Calculated properties

Formula; Symmetry; Theory; Unit cell volume (8 atoms) [Å³]; Volume per atom [Å³]
rock-salt InN; Fm3̄m; DFT-PBEsol; 99.95; 12.49